Simulation summary

1T-HfS$_2$ [P$\bar{3}$m1, #164] / r2SCAN+D3(BJ) / a-axis lattice constant: 3.630 Å / length of lattice vector c: 5.877 Å / ρ: 6.007 g/cm³ / mean nearest-neighbor separation: 2.540 Å / average distance from S to its 3 nearest neighbors: 2.540 Å; vs experimental value: a = 3.64, c = 5.84 Å (hexagonal), density 6.03 g/cm³
stannite ZnCu$_2$SiTe$_4$ [I$\bar{4}$2m, #121], silicon-on-zinc antisite / HSE / double donor level (2+/1+) above E$_v$: 0.21 eV / double donor level (2+/1+) below E$_c$: 0.93 eV / donor level (1+/0) above E$_v$: 0.45 eV / donor level (1+/0) below E$_c$: 0.69 eV
Ti3AlTe6 [R-3] / vdW-DF-cx / density of states within about 0.2 eV of the Fermi energy: 0.873 states/eV per atom
monoclinic Ga3TeSeS [Cm, monoclinic], ultrathin sheet, 1L / PET-OMAD-S+D3(BJ) (machine-learned potential) / energy of cleavage: 0.45 J/m2
MgNaRbO$_2$ [C2/c, #15] / GGA-PBEsol / lowest Γ-point phonon frequency excluding acoustic modes (imaginary reported as negative): 53.73 cm^-1 / direction-averaged optical dielectric constant: 3.103 / static refractive index n(0) averaged over directions: 1.762
LaSe$_2$O$_6$ [P2$_1$/c, #14] / r²SCAN / La 5d electron count per atom (filled states): 1.1 / DOS-weighted average of E − E$_{VBM}$ over occupied La 5d states: -3.26 eV / La 4f electron count per atom (filled states): 0.2 / DOS-weighted average of E − E$_{VBM}$ over occupied La 4f states: -2.11 eV / Se 4p electron count per atom (filled states): 2.0 / DOS-weighted average of E − E$_{VBM}$ over occupied Se 4p states: -4.75 eV
SnBr$_2$ [Pnma, #62] / HSE / theoretical bandgap: 3.14 eV; vs experimental value: band gap 3.4 eV
KAsSe$_2$ [Cc, #9] / HSE / theoretical smallest direct band-gap energy E$_g$,dir: 2.48 eV
n = 2 Ruddlesden–Popper Ti$_2$Sr$_3$O$_7$, +1.6% biaxial strain in the (001) plane / LDA / total energy per atom referenced to zero strain: 6.110 meV atom⁻¹ / average in-plane stress (σ$_{xx}$ + σ$_{yy}$)/2 (tensile > 0): 5.030 GPa
C$_{20}$H$_{12}$N$_2$O$_8$ [P$\bar{1}$, #2] / HSE / theoretical bandgap: 2.13 eV
MoPrO$_4$Cl [P2$_1$/c, #14] / r²SCAN / ΔE$_f$: -2.72 eV per atom
Co$_2$CaSi$_2$N [I4/mmm, #139] / r²SCAN / net magnetic moment μ: 0.11 μB per atom
BeKAs [Pnma, #62] / HSE / theoretical bandgap: 2.29 eV
BiSc6Te5 [C2/m] / r2SCAN+rVV10 / shear modulus: 34.4 GPa / modulus of elasticity: 88.5 GPa / Poisson's ratio ν: 0.29 / ρ: 6.08 g/cm³ / hydrostatic bulk modulus: 68.9 GPa / universal anisotropy index (5G_V/G$_R$ + K$_V$/K$_R$ − 6): 2.5
CrW$_3$B$_4$ [Amm2, #38] / r²SCAN / logarithmic derivative of the magnetic moment with respect to volume: 2.63 / hydrostatic bulk modulus: 320 GPa
Bi$_2$SrO$_6$ [P6$_3$/mcm, #193] / r²SCAN / ΔE$_f$: -1.48 eV per atom
Mg2CoSi2 [C2/m] / r²SCAN / reflectivity at 450 nm: 50 % / reflectivity at 550 nm: 49 % / reflectivity at 633 nm: 47 % / reflectivity at 650 nm: 47 %
SrP$_2$ [P2$_1$/c, #14] / r²SCAN / vibrational free energy at 50 K: 37 meV atom⁻¹ / vibrational free energy at 100 K: 33 meV atom⁻¹ / vibrational free energy at 200 K: 15 meV atom⁻¹ / vibrational free energy at 298 K: -14 meV atom⁻¹ / vibrational free energy at 600 K: -142 meV atom⁻¹ / vibrational free energy at 1000 K: -371 meV atom⁻¹
Ba2PrRuO6 [C2/m] / r²SCAN / upper limit of the phonon spectrum: 757 cm^-1 / mean phonon frequency: 277 cm^-1 / T$_D$ derived from the average phonon frequency: 531 K / ZPE: 51.5 meV atom⁻¹ / constant-volume specific heat capacity at 298 K: 0.340 J/(g K)
GeS on Bi2Te2Se / r2SCAN+rVV10 with HSE06 band edges / conduction band offset of the top layer with respect to the bottom layer: 1.85 eV
monoclinic HfO2 [P21/c], interstitial Pd / r2SCAN with HSE06 band edges / transition level (0/2−) above E$_v$: 4.83 eV / transition level (0/2−) below E$_c$: 0.86 eV
Sr2Pd3Bi5 [Cmc21] / r2SCAN+rVV10 / N(E$_F$): 0.35 per eV per atom
ZnEuSi [P6$_3$/mmc, #194] / r²SCAN / shortest Zn–Si bond length: 2.43 Å / shortest Eu–Zn bond length: 3.25 Å
CrScAs$_2$ [R$\bar{3}$m, #166] / r²SCAN / V$_{zz}$(Sc): 0.71 ×10²¹ V/m² / EFG asymmetry parameter η at the Sc site: 0.00 / magnitude of the Sc quadrupole coupling constant: 3.80 MHz / position of the highest-frequency peak in the scandium NQR spectrum: 0.814 MHz / V$_{zz}$(Cr): 1.67 ×10²¹ V/m² / EFG asymmetry parameter η at the Cr site: 0.00
AlAgSiSe$_4$ [I$\bar{4}$, #82], strontium substituting for silver, in the growth that favours it most / r2SCAN+rVV10 with HSE06 band edges / formation energy for E$_F$ in the middle of the band gap: 2.07 eV
CTe$_2$ [Pbcn, #60], +0.8% biaxial strain in the (001) plane / LDA (remark: doubtful) / reciprocal of the direction-averaged inverse hole effective mass: 0.505 m_e
CsNaCdSe2 [I-4m2] / r2SCAN+rVV10 shifted to the HSE06 gap / ordinary index n$_o$ at 589 nm (E ⊥ c): 2.40 / refractive index n in the crystallographic c direction at λ = 589 nm: 2.42
Hg0.25Cd0.75Se/MgSe on ZnTe(001) / HSE06+SOC / conduction band offset of the second layer with respect to the first layer: 1.599 eV / valence band offset of the first layer with respect to the second layer: 0.877 eV / theoretical bandgap of the first layer: 0.912 eV / theoretical bandgap of the second layer: 3.387 eV
In$_2$ZnAu$_9$ [P$\bar{1}$, #2] / r²SCAN / ρ × λ (worst axis): 15.4 ×10⁻¹⁶ Ω m²
MgMn3O7 [R-3], at 600 K / r2SCAN+U / frequency at 50% cumulative lattice thermal conductivity: 89 cm^-1 / frequency at 90% cumulative lattice thermal conductivity: 181 cm^-1
MgY$_3$N [Pmmm, #47] / r²SCAN / ⟨q$_{Bader}$⟩(Y): 1.09 e / ⟨q$_{Bader}$⟩(Mg): -1.17 e / ⟨q$_{Bader}$⟩(N): -2.09 e
Cu$_2$SiSe$_2$S [Cmc2$_1$, #36] / r²SCAN / largest electro-optic tensor element r$_{ij}$: 2.08 pm/V / largest product of the cubed refractive index and the Pockels coefficient: 59.1 pm/V / maximum electro-optic figure of merit n³r/ε (ε along the field): 5.55 pm/V